{"compound": "La2Ge3Te5Se5", "space_group": "Pmn21, no. 31", "method": "vdW-DF3-opt2", "conventional cell volume (Z = 2) [Å³]": 831.0}
{"compound": "InAgCu2", "space_group": "P-3m1", "method": "DFT (LDA)", "unit cell volume [Å³]": 60.25, "number of atoms in the cell": 4}
{"compound": "Fe3CoPt2Ni2", "space_group": "Pmmm, no. 47", "method": "DFT-PBEsol", "cell volume (Z = 1) [Å³]": 96.17, "volume per atom [Å³]": 12.02}
{"compound": "Rb2LiYAt6", "space_group": "Fm-3m, no. 225", "method": "r2SCAN+rVV10", "unit cell volume (40 atoms) [Å³]": 1790}